At the r²SCAN level, Ge6SSe3Te2 (space group P3m1) ((0001) in-plane biaxial strain of +3%) shows an orientationally averaged effective hole mass (harmonic average) of 0.178 m0, a strain energy per atom of 12.36 meV/atom and an avg. in-plane stress (+ = tension) of 2.700 GPa.